According to HSE06, KP5 in Pmc21 has a calculated band-gap energy of 1.9 eV.
At the r²SCAN level, Ba3Ir2O9 in R-3c (at 300 K) shows a lattice contribution to the thermal conductivity along a within one grain of size 100 nm of 1.6 W m-1 K-1, a lattice thermal conductivity along the b axis within a single 100 nm grain of 1.6 W m-1 K-1 and a κ_L ∥ c (within one 100 nm grain) of 1.7 W m-1 K-1.
According to r²SCAN, CaAgAuGa2 in Imm2 has a bandwidth of hyperbolic dispersion of 0.00 eV and an average interband ε₂ between 800 and 2500 nm of 26.
According to r²SCAN+rVV10, Ba2Pt in R-3m has a reflectivity (450 nm) of 19 %, a reflectivity (550 nm) of 38 %, a reflectivity (633 nm) of 40 % and a reflectivity (650 nm) of 43 %.